r2SCAN meta-GGA gives Co₂Mn₇N₉(310) surface [C2/m] a vacuum work function of 3.94 eV.
HISS gives PdAu₃Al(110) surface [C2/m] (11.4 Å film) (remark: doubtful: it includes the strain energy of another functional's geometry) a specific surface energy of 1.23 J/m².
r2SCAN meta-GGA gives Sc₃Ru₂Pd [P4/mmm] a (1/ρ)(dρ/dT) at 300 K of 0.37 % per K, an electrical resistivity at 77 K of 1.0 micro-ohm cm, a 300 K resistivity of a 8 nm line along the most conductive of the three axes of 18 micro-ohm cm, a current-weighted carrier mean free path ℓ (300 K) of 21 nm, a Drude relaxation time at 300 K of 28 fs and an electronic thermal conductivity from the Wiedemann–Franz law at 300 K of 97 W/m·K.
G0W0@r²SCAN gives TiWC2 [P63/mmc] a τ_e at 2 eV (G₀W₀) of 12.5 fs, a hot-electron inelastic mean free path at 2 eV calculated with G0W0 of 4.3 nm, a hot-electron inelastic mean free path at 5 eV calculated with G0W0 of 1.0 nm, an inelastic lifetime τ of 2 eV holes in the G0W0 approximation of 14.0 fs and a hole IMFP at 2 eV (G0W0) of 8.2 nm.